Calculations on BaSrZrSnO6 (I-4) with SevenNet-l3i5 (machine-learned potential) yield a volume of the conventional unit cell (Z = 2) of 291.2 Å³.
Calculations on Pt2AgZn (P4/mmm) with LDA yield a volume of the conventional unit cell of 57.64 Å³ and a number of atoms in the cell of 4.
With r2SCAN, we obtain for InNbO4 (C2/m) a volume of the conventional unit cell (Z = 4) of 342.9 Å³.
With r²SCAN+U, we obtain for Na2Ti3Cl8 (C2/m) a volume of the conventional unit cell of 637.3 Å³ and a number of formula units Z of 2.
With PBEsol, we obtain for Sc4Al3GaO12 (R3) a volume of the conventional unit cell (hexagonal axes) of 612.6 Å³ and a number of formula units Z of 3.
With LDA, we obtain for Al2SSe2 (Cm) a volume of the conventional unit cell of 225.5 Å³ and a number of atoms in the cell of 10.
With r2SCAN, we obtain for Zn2TiO4 (P4322) a volume of the conventional unit cell of 301.6 Å³ and a number of atoms in the cell of 28.
Calculations on B2AlAs3 (P3m1) with MACE-MPA-0 (machine-learned potential) yield a volume of the conventional unit cell of 200.5 Å³ and a number of atoms in the cell of 12.